Simulation summary

* Ti$_{4}$PdCu [P4/mmm]: r²SCAN intensity reflection coefficient at 450 nm 57 %, intensity reflection coefficient at 550 nm 63 %, intensity reflection coefficient at 633 nm 63 %, intensity reflection coefficient at 650 nm 63 %
* Sr$_{2}$Pd$_{3}$Ga$_{5}$ [Ibam]: r²SCAN intensity reflection coefficient at 450 nm 51 %, intensity reflection coefficient at 550 nm 61 %, intensity reflection coefficient at 633 nm 69 %, intensity reflection coefficient at 650 nm 70 %
* ScRuSb2 [P4/nmm]: r²SCAN intensity reflection coefficient at 450 nm 53 %, intensity reflection coefficient at 550 nm 55 %, intensity reflection coefficient at 633 nm 55 %, intensity reflection coefficient at 650 nm 54 %
* Y$_{2}$RuIrGa [Imm2]: r²SCAN intensity reflection coefficient at 450 nm 47 %, intensity reflection coefficient at 550 nm 46 %, intensity reflection coefficient at 633 nm 50 %, intensity reflection coefficient at 650 nm 50 %
* BaSrIn$_{4}$ [Imm2]: r²SCAN intensity reflection coefficient at 450 nm 65 %, intensity reflection coefficient at 550 nm 63 %, intensity reflection coefficient at 633 nm 60 %, intensity reflection coefficient at 650 nm 58 %
* CaIr$_{3}$Si$_{2}$ [Imma]: r²SCAN intensity reflection coefficient at 450 nm 45 %, intensity reflection coefficient at 550 nm 37 %, intensity reflection coefficient at 633 nm 48 %, intensity reflection coefficient at 650 nm 50 %
* Nb$_{2}$Co$_{3}$Ni$_{3}$ [Pmmm]: r²SCAN intensity reflection coefficient at 450 nm 66 %, intensity reflection coefficient at 550 nm 65 %, intensity reflection coefficient at 633 nm 66 %, intensity reflection coefficient at 650 nm 66 %
* TaNi$_{2}$B$_{4}$ [Immm]: r²SCAN intensity reflection coefficient at 450 nm 45 %, intensity reflection coefficient at 550 nm 51 %, intensity reflection coefficient at 633 nm 53 %, intensity reflection coefficient at 650 nm 53 %
* Ag$_{5}$In$_{4}$ [P-1]: r²SCAN intensity reflection coefficient at 450 nm 77 %, intensity reflection coefficient at 550 nm 79 %, intensity reflection coefficient at 633 nm 80 %, intensity reflection coefficient at 650 nm 81 %
* Zr$_{2}$Ta$_{2}$Rh [I4/mmm]: r²SCAN intensity reflection coefficient at 450 nm 57 %, intensity reflection coefficient at 550 nm 56 %, intensity reflection coefficient at 633 nm 59 %, intensity reflection coefficient at 650 nm 60 %
* NbPd$_{5}$Zn [P4/mmm]: r²SCAN intensity reflection coefficient at 450 nm 64 %, intensity reflection coefficient at 550 nm 63 %, intensity reflection coefficient at 633 nm 63 %, intensity reflection coefficient at 650 nm 62 %
* Ca3GaAlGe2 [Imm2]: r²SCAN intensity reflection coefficient at 450 nm 45 %, intensity reflection coefficient at 550 nm 44 %, intensity reflection coefficient at 633 nm 43 %, intensity reflection coefficient at 650 nm 42 %
* Ag$_{2}$SbSe$_{2}$S [Cmc2$_{1}$]: r2SCAN+rVV10 intensity reflection coefficient at 450 nm 33 %, intensity reflection coefficient at 550 nm 28 %, intensity reflection coefficient at 633 nm 20 %, intensity reflection coefficient at 650 nm 19 %
* RhCu$_{3}$Al$_{6}$ [Pnnm]: r²SCAN intensity reflection coefficient at 450 nm 60 %, intensity reflection coefficient at 550 nm 62 %, intensity reflection coefficient at 633 nm 54 %, intensity reflection coefficient at 650 nm 54 %
* La2AsTe [P4/mmm]: r2SCAN+rVV10 intensity reflection coefficient at 450 nm 29 %, intensity reflection coefficient at 550 nm 29 %, intensity reflection coefficient at 633 nm 26 %, intensity reflection coefficient at 650 nm 25 %
* Ti$_{2}$FePd [P4/mmm]: r²SCAN intensity reflection coefficient at 450 nm 47 %, intensity reflection coefficient at 550 nm 49 %, intensity reflection coefficient at 633 nm 52 %, intensity reflection coefficient at 650 nm 52 %
* EuMg$_{2}$Si$_{2}$ [I4/mmm]: r²SCAN intensity reflection coefficient at 450 nm 44 %, intensity reflection coefficient at 550 nm 47 %, intensity reflection coefficient at 633 nm 45 %, intensity reflection coefficient at 650 nm 44 %
* La$_{3}$Rh$_{8}$Pd [R-3m]: r²SCAN intensity reflection coefficient at 450 nm 57 %, intensity reflection coefficient at 550 nm 63 %, intensity reflection coefficient at 633 nm 66 %, intensity reflection coefficient at 650 nm 67 %
* Y$_{3}$Pt$_{3}$Ga$_{8}$ [C2/m]: r²SCAN intensity reflection coefficient at 450 nm 54 %, intensity reflection coefficient at 550 nm 57 %, intensity reflection coefficient at 633 nm 59 %, intensity reflection coefficient at 650 nm 59 %
* Ni$_{3}$Cu [C2/m]: r²SCAN intensity reflection coefficient at 450 nm 62 %, intensity reflection coefficient at 550 nm 67 %, intensity reflection coefficient at 633 nm 69 %, intensity reflection coefficient at 650 nm 70 %
* Rh$_{5}$IrS$_{8}$ [F-43m]: r²SCAN intensity reflection coefficient at 450 nm 47 %, intensity reflection coefficient at 550 nm 48 %, intensity reflection coefficient at 633 nm 49 %, intensity reflection coefficient at 650 nm 48 %
* NbV2Ru3 [P4/mmm]: r²SCAN intensity reflection coefficient at 450 nm 65 %, intensity reflection coefficient at 550 nm 63 %, intensity reflection coefficient at 633 nm 62 %, intensity reflection coefficient at 650 nm 61 %
* Ba$_{2}$In$_{2}$SnBi$_{4}$ [C2/m]: r2SCAN+rVV10 intensity reflection coefficient at 450 nm 52 %, intensity reflection coefficient at 550 nm 56 %, intensity reflection coefficient at 633 nm 55 %, intensity reflection coefficient at 650 nm 55 %
* Y$_{2}$VNi$_{9}$ [P4/mmm]: r²SCAN intensity reflection coefficient at 450 nm 61 %, intensity reflection coefficient at 550 nm 62 %, intensity reflection coefficient at 633 nm 59 %, intensity reflection coefficient at 650 nm 58 %